interface of Ga0.0625Al0.9375Sb with InSb0.125As0.875, strained to InAs (110) by HSE06 with spin–orbit coupling → conduction band lineup (InSb0.125As0.875 measured from Ga0.0625Al0.9375Sb) -1.296 eV, valence band lineup (Ga0.0625Al0.9375Sb measured from InSb0.125As0.875) 0.103 eV, theoretical E_g(Ga0.0625Al0.9375Sb) 1.345 eV, theoretical E_g(InSb0.125As0.875) 0.151 eV